{"formula": "Nb1 Si1 Ti1", "sg": "P6̄2m", "xc": "r²SCAN", "computed band gap [eV]": 0.0}